Crystal  Space group  Case  Theory  Remark  Result  experiment
wollastonite (CaSiO3)  P-1, #2  -  r2SCAN meta-GGA  -  shear modulus 50.8 GPa; Young's modulus 131 GPa; Poisson ratio 0.29; density 2.91 g/cm³; hydrostatic bulk modulus 102 GPa; universal anisotropy index 0.66  density = 2.909 g/cm³ (wollastonite, at STP); CaSiO3 (perovskite, Pm-3m): bulk modulus = 232 GPa (298 K, isothermal)
ZnBi2O6  P-31m, #162  -  r2SCAN shifted to the HSE06 gap  -  refractive index at 589 nm (across c) 2.57; refractive index at 589 nm (along c) 2.22  -
C30H30Fe2N6O11  C2  -  r2SCAN+rVV10  -  energy of formation -0.34 eV per atom  -
ordered CaSn0.5Ge0.5  P21/m, #11  -  r2SCAN meta-GGA  -  resistivity times mean free path along worst axis 46.9 ×10⁻¹⁶ Ω m²  -
Cu4PtSc5  P4/mmm, #123  -  r2SCAN meta-GGA  -  permittivity at 633 nm (ε1) -4.2; permittivity at 633 nm (ε2) 7.0  -
SrAu8Al4  I4/mmm  -  r2SCAN meta-GGA  metallic, and in good metals electrons carry most of the heat  bulk over shear modulus 5.22; longitudinal sound speed 3.32 km/s; transverse sound speed 1.30 km/s; mean sound speed 1.47 km/s; Debye temperature 167 K; minimum lattice thermal conductivity 0.48 W/(m K)  -
mullite-type Al2Ga2Bi2O9  -  -  r2SCAN meta-GGA  -  field gradient Vzz (Bi) -57.6 ×10²¹ V/m²; field gradient's asymmetry (Bi) 0.13; quadrupole coupling size (Bi) 588 MHz; highest NQR line (Bi) 97.8 MHz; field gradient Vzz (Ga) 3.02 ×10²¹ V/m²; field gradient's asymmetry (Ga) 0.99  -
PdIrHf4  P4/mcc, #124  -  r2SCAN meta-GGA  -  field gradient Vzz (Pd) -2.70 ×10²¹ V/m²; field gradient's asymmetry (Pd) 0.00  -
MnSrOSe  P21/m, #11  -  r2SCAN meta-GGA  -  elastic constant (C11) 57.3 GPa; elastic constant (C12) 26.0 GPa; elastic constant (C13) 30.7 GPa; elastic constant (C22) 86.2 GPa; elastic constant (C23) 39.3 GPa; elastic constant (C33) 56.5 GPa  -
V3Li2O5  P41, #76  -  r2SCAN+U  -  largest altermagnetic splitting 0.23 eV; mean altermagnetic splitting 0.037 eV; lead of the best altermagnetic order over the best other 31.9 meV per magnetic atom  -
Pt12Pd3Mn  P4/mmm, #123  -  r2SCAN meta-GGA  -  magnetisation 0.079 T; spin polarisation at Fermi level -13 %  -
Sn4Pd3NiBa2  P-4m2, #115  -  r2SCAN meta-GGA  -  electrons per atom (filled shells, Sn 5s) 1.6; band centre from the Fermi level (filled shells, Sn 5s) -7.33 eV; electrons per atom (filled shells, Sn 5p) 3.0; band centre from the Fermi level (filled shells, Sn 5p) -2.57 eV  -
Ag3YMg2  P4/mmm, #123  -  HSE12s  -  lowest optical phonon at the zone centre (negative if imaginary) 67.78 cm⁻¹  -
Sc2Ir5ZnB2  P4/mbm  -  r2SCAN meta-GGA  -  nearest neighbours (Ir–B) 2.17 Å; nearest neighbours (Ir–Zn) 2.61 Å; nearest neighbours (Sc–B) 2.61 Å  -
CuLi2F5  C2/c, #15  -  r2SCAN meta-GGA  -  quadrupole coupling size (Cu) 35.2 MHz; highest NQR line (Cu) 17.9 MHz  -
Cu2Ga2SeS3  C2  Mg on Ga's site  HSE06 hybrid DFT  -  transition level above valence band (0/-1) 0.07 eV; transition level below conduction band (0/-1) 1.86 eV  -
scheelite-type AgTcO4  I41/a  -  r2SCAN meta-GGA  -  energy above hull 0.0 meV/atom; cohesive energy 4.64 eV/atom; density 5.52 g/cm³  -
Bi2TiZr3P2  P3m1, #156  -  SG4  -  energy of formation -1.03 eV per atom  -
CuPd2Ge  Cmcm, #63  -  r2SCAN meta-GGA  -  resistivity times mean free path along worst axis 12.1 ×10⁻¹⁶ Ω m²  -
VMnRuGa  F-43m  -  r2SCAN meta-GGA  metallic, and in good metals electrons carry most of the heat  bulk over shear modulus 2.16; longitudinal sound speed 5.57 km/s; transverse sound speed 2.98 km/s; mean sound speed 3.33 km/s; Debye temperature 418 K; minimum lattice thermal conductivity 1.1 W/(m K)  -
SnAlAgTe4  I-4, #82  -  MS2  -  hole mass (harmonic mean over directions) 0.259 m_e  -
Rb8AuI4Cl3  R-3m  -  r2SCAN+rVV10  -  theoretical band gap 4.11 eV  -
a-B–C–H (15 at.% B, 61 at.% C and 24 at.% H, ρ = 2.814 g/cm³)  -  -  r2SCAN+rVV10  a learned potential made the glass; the glass is under strong stress  mean Born charge (B) 1.01 e; mean Born charge (C) -0.26 e; mean Born charge (H) 0.00 e  -
orthorhombic LuFeO3  Pnma  at 300 K  r2SCAN+U  -  lattice thermal conductivity (a) 4.9 W/(m K); lattice thermal conductivity (b) 4.2 W/(m K); lattice thermal conductivity (c) 4.8 W/(m K)  -
Y6PSe3S2  C2/m, #12  (010) face, film 5.9 angstroms in thickness  HSE06 hybrid DFT  -  work function 2.44 eV  -
ReVSe4  Cm, #8  6 GPa  rVV10  -  volume 19.1 Å³ per atom  -
ZrZnBa2S5  Pnma, #62  -  r2SCAN meta-GGA  -  density 4.31 g/cm³; energy above competing phases 17 meV/atom; cohesive energy 4.83 eV/atom  -
SnSi5  P2/c, #13  -  OFR2  -  hole mass (harmonic mean over directions) 0.191 m_e  -
GaFe5  C2/m, #12  -  r2SCAN meta-GGA  -  elastic constant (C44) 114 GPa; elastic constant (C55) 109 GPa; elastic constant (C66) 46.1 GPa; elastic constant (C15) 24.9 GPa; elastic constant (C25) 25.6 GPa; elastic constant (C35) -47.2 GPa  -
Fe3Ni  Cmmm  -  r2SCAN meta-GGA  -  shear modulus 52.5 GPa; Young's modulus 144 GPa; Poisson ratio 0.37; density 8.18 g/cm³; hydrostatic bulk modulus 178 GPa; universal anisotropy index 12  -
Zn3CuNi6  P21/m, #11  -  r2SCAN meta-GGA  -  electrons per atom (filled shells, Ni 3d) 9.0; band centre from the Fermi level (filled shells, Ni 3d) -1.77 eV; electrons per atom (filled shells, Cu 3d) 9.8; band centre from the Fermi level (filled shells, Cu 3d) -3.04 eV; electrons per atom (filled shells, Zn 3d) 10; band centre from the Fermi level (filled shells, Zn 3d) -7.37 eV  -
ULa2Cs2S6  C2/m, #12  -  HSE06 hybrid DFT  -  theoretical band gap 2.72 eV  -